DFT results

Within HSE06, RuSi₂ in Cmce is found to have a calculated minimum direct band gap of 1.14 eV and a calculated band gap in the presence of spin-orbit coupling of 1.13 eV. Within r2SCAN+U, AuCu₂F₆ in C2/c is found to have a calculated minimum direct band gap of 1.42 eV and a calculated band gap in the presence of spin-orbit coupling of 1.22 eV. Within HSE06, O₇Pb₂Y₂ in Fd3̄m is found to have a calculated minimum direct band gap of 2.32 eV. In3Al5O12 in Ia-3d was studied in HSE06, where its calculated minimum direct band gap equals 4.32 eV, its calculated band gap in the presence of spin-orbit coupling equals 4.26 eV, its ρ_calc equals 5.40 g/cc and its ΔE vs. competing phases equals 58 meV per atom. Within HSE06, HfLiPtTl in F4̄3m is found to have a calculated minimum direct band gap of 2.24 eV and a calculated band gap in the presence of spin-orbit coupling of 1.30 eV. Bi2O2(SeO4) in C2/c was studied in HSE06, where its calculated minimum direct band gap equals 4.03 eV, its calculated band gap in the presence of spin-orbit coupling equals 3.36 eV, its ρ_calc equals 7.59 g/cc and its ΔE vs. competing phases equals 15 meV per atom. Ag₂MnSe₄Si in Pmn2₁ was studied in HSE06, where its calculated minimum direct band gap equals 2.01 eV. Li₃Sc₂Se₆Tm in C2/m was studied in HSE06 (remark: 4f levels left out), where its calculated minimum direct band gap equals 2.78 eV. KNa₂NpO₅ in Immm was studied in r²SCAN, where its calculated minimum direct band gap equals 1.40 eV and its calculated band gap in the presence of spin-orbit coupling equals 1.00 eV. Within HSE06, Ag₆ClF₅ in C2/m is found to have a calculated minimum direct band gap of 1.47 eV, a calculated band gap in the presence of spin-orbit coupling of 1.31 eV and a calculated min. direct gap (incl. SOC) of 1.43 eV. Within r²SCAN, MgO₅Te₂ in Pbcn is found to have a calculated minimum direct band gap of 2.74 eV and a calculated band gap in the presence of spin-orbit coupling of 2.69 eV. Cl₆LiPbY in P3̄1c was studied in HSE06, where its calculated minimum direct band gap equals 5.14 eV, its calculated band gap in the presence of spin-orbit coupling equals 4.14 eV and its calculated min. direct gap (incl. SOC) equals 4.19 eV. O₅Pb₃Ti in Pmmn was studied in HSE06, where its calculated minimum direct band gap equals 3.72 eV. O₆SbTaTi in P3̄1c was studied in r²SCAN, where its calculated minimum direct band gap equals 1.40 eV and its calculated band gap in the presence of spin-orbit coupling equals 1.09 eV. BaBiO₆SrY in P222 was studied in HSE06, where its calculated minimum direct band gap equals 3.72 eV, its calculated band gap in the presence of spin-orbit coupling equals 3.77 eV and its calculated min. direct gap (incl. SOC) equals 3.77 eV. Within HSE06, CuGaSe₃Ti in Cmcm is found to have a calculated minimum direct band gap of 0.28 eV, a calculated band gap in the presence of spin-orbit coupling of 0.22 eV and a calculated min. direct gap (incl. SOC) of 0.27 eV.